First-principles data

With r2SCAN+rVV10, we obtain for P-4m2 AlInAs2(100) [zincblende (110)] on P63/mmc YCuO2(11-22), fit 2 a W_sep of 1.41 J/m2, a shortest nearest-neighbor distance across the interface of 1.75 Å and an interface dipole potential of 0.707 eV. Calculations on CdMg2ZnS4 (space group P3m1, No. 156) (P3m1 order with 40% unlike pairs) with DFT-LDA (remark: doubtful: it includes the strain energy of another functional's geometry) yield a total energy with respect to the P3m1 configuration with 20% unlike-atom pairs of -0.197 meV atom⁻¹. Calculations on CsCl2F (space group P4/mmm, No. 123) with r2SCAN+rVV10 yield an average Cs Bader charge of 0.91 e, an average Cl Bader charge of -0.08 e and an average F Bader charge of -0.76 e. With DFT (r2SCAN), we obtain for RbBeCrS3 (space group Cmcm, No. 63) an energy above the convex hull of 0.0 meV atom⁻¹, a cohesive energy E_c of 4.06 eV atom⁻¹ and a ρ_calc of 3.27 g cm⁻³. Calculations on conduction electrons in yttrium oxyfluoride (space group Fddd, No. 70) with HSE06 + spin-orbit coupling yield a S (600 K, doping 1e+18 cm⁻³) of -506 uV/K, a S (600 K, doping 1e+19 cm⁻³) of -311 uV/K and a S (600 K, doping 1e+20 cm⁻³) of -134 uV/K. With DFT (r2SCAN), we obtain for Ca7TaSi2N9 (space group P21/m, No. 11) an energy above the convex hull of 0.0 meV atom⁻¹, a cohesive energy E_c of 5.37 eV atom⁻¹, a ρ_calc of 4.01 g cm⁻³ and a heat of formation with spin-orbit effects included of -1.420 eV atom⁻¹. Calculations on PbGe3S4 (space group Pm, No. 6) with r2SCAN+rVV10 yield a minimum germanium–sulfur bond distance d_min of 2.37 Å and a minimum lead–sulfur bond distance d_min of 2.75 Å. Calculations on Ag2HgSnTe4 (space group I-42m, No. 121) with r2SCAN+rVV10 yield a theoretical band gap E_g of 0.00 eV.